DFT results

At the DFT (r2SCAN) level, Zn2PdBa2 (C2/m) shows a L* value of 81, a redness (a*) of 1, a CIE b* of 11 and a C*ab of 12. At the DFT (r2SCAN) level, NiLaSb (I41md) shows a L* value of 70, a redness (a*) of 1, a CIE b* of 7 and a C*ab of 7.